First-principles data

crystal & symmetry & method & unit cell volume (12 atoms) [Å³] & volume per atom [Å³] \\
\hline
YSF & No. 164 & DFT-r2SCAN & 234.1 & 19.51 \\